crystal	symmetry	case	theory	remark	result
wolframite-type ScTaO4	P2/c	holes	HSE06 with spin–orbit coupling	-	absolute Seebeck coefficient S(T = 600 K) at doping level N = 1e+18 cm⁻³ 837 μV K⁻¹; absolute Seebeck coefficient S(T = 600 K) at doping level N = 1e+19 cm⁻³ 639 μV K⁻¹; absolute Seebeck coefficient S(T = 600 K) at doping level N = 1e+20 cm⁻³ 441 μV K⁻¹; absolute Seebeck coefficient S(T = 600 K) at doping level N = 1e+21 cm⁻³ 250 μV K⁻¹
CaCd2Sb2	P-3m1	holes	r²SCAN with spin–orbit coupling	The undoped crystal's own electrons and holes change the coefficient by 10 μV/K or more up to 10¹⁸ per cm³ at 600 K and up to 10¹⁹ at 900 K, and the second set's often at heavier doping and lower temperature too. Those values, of which some even have their sign reversed, hang on the gap, and on giving electrons and holes the same relaxation time. r2SCAN usually makes a gap too narrow. HSE06 gives these bands a gap of 0.56 eV	absolute Seebeck coefficient S(T = 300 K) at doping level N = 1e+18 cm⁻³ 287 μV K⁻¹; absolute Seebeck coefficient S(T = 300 K) at doping level N = 1e+19 cm⁻³ 144 μV K⁻¹; absolute Seebeck coefficient S(T = 300 K) at doping level N = 1e+20 cm⁻³ 85 μV K⁻¹
tetragonal LaVO4	I41/amd	at 300 K	r2SCAN	-	lattice thermal conductivity (kL) 8.0 W/(m·K); isotope-pure lattice thermal conductivity (LTC) 8.1 W/(m·K); polycrystalline lattice thermal conductivity (100 nm grain size) 5.5 W/(m·K); phonon thermal diffusivity Dph 3.9 mm²/s; heat capacity at constant volume (Cv) 2.06 MJ/(m³ K); heat-capacity-weighted relative anharmonic linewidth (% of phonon frequency) 1.8
U2O3	P-3m1	-	r²SCAN+U	-	maximum local magnetic moment 2.20 Bohr magnetons; magnetic polarization J 0.00 T; energy of the lowest non-ferromagnetic order relative to the ferromagnetic state -56 meV per magnetic atom
MoSi2/InAlP2(001) Schottky contact	-	-	r²SCAN with HSE06 band edges	this method failed a lab check: a barrier's change between two contacts on one III–V crystal; this method failed a lab check: a barrier's change between two nitrides or other such compounds on Si or Ge	Ec − EF at the interface 1.22 eV; EF − Ev at the interface 1.01 eV
Tl2HgSiF6	C2/m	-	r²SCAN shifted to the HSE06 gap with spin–orbit coupling	-	direct absorption onset at α = 1 μm⁻¹ 3.91 eV; calculated absorption edge offset above Eg 0.77 eV; direct absorption onset at α = 10 μm⁻¹ 3.94 eV; optical absorption coefficient for vertical transitions at a wavelength of 589 nm 0.00 per μm; ideal solar cell efficiency for a 0.5 μm thick absorber with direct absorption only 0.1 %
Al3GaBa2	Pmm2, orthorhombic	-	r2SCAN	-	Fermi-level DOS projected onto Ba 5d orbitals (per eV per Ba atom) 0.38; Fermi-level DOS projected onto Ga 4s orbitals (per eV per Ga atom) 0.005; Fermi-level DOS projected onto Ga 4p orbitals (per eV per Ga atom) 0.52; Fermi-level DOS projected onto Al 3p orbitals (per eV per Al atom) 0.38
Ga5CdFe	Ama2, orthorhombic	-	r2SCAN	-	cell volume per atom 16.0 Å^3/atom
Bi3Se4	R-3m	-	r²SCAN, for the best-conducting or the mean polarisation	above a zero of ε1 at 1.19 eV that is too damped to count	first plasmon energy Ep (best-conducting or mean polarisation) 16.71 eV
BeNaKH4	P6_3, hexagonal	-	r2SCAN	-	Be–H nearest-neighbor distance 1.44 Å; Na–H nearest-neighbor distance 2.20 Å; K–H nearest-neighbor distance 2.72 Å
HfLiCs2Sb2	Ibam, orthorhombic	-	r²SCAN+rVV10	-	mean Bader atomic volume of cesium 41.0 Å3; mean Bader atomic volume of lithium 4.4 Å3; mean Bader atomic volume of hafnium 20.6 Å3; mean Bader atomic volume of antimony 53.7 Å3
TlAl3B4O12	C2/c, monoclinic	-	r²SCAN+rVV10	-	calculated density 4.86 g/cm^3; E_compound − E_competing phases -8 meV atom⁻¹; cohesive energy 6.37 eV/atom
GaFe3Ge2	P6/mmm, hexagonal	(10-11) surface, terminated by a half-occupied layer of Fe over Ge	r2SCAN	-	specific surface energy 1.75 J m⁻²
Ga4Ru5Mn	P4/mmm, tetragonal	(1 0 1) surface, d_slab = 11.7 Å	r²SCAN+rVV10	doubtful	magnetic moment 0.35 μB per atom
AsN9	R-3, rhombohedral	-	HSE06+BSE	-	binding energy of the first direct exciton 2.439 eV; photon energy of the first optically allowed exciton resonance 3.395 eV
C13H13BrCuN2O2	P-1	-	r²SCAN+rVV10	-	separation of the two highest valence bands in the VBM spin channel 0.13 eV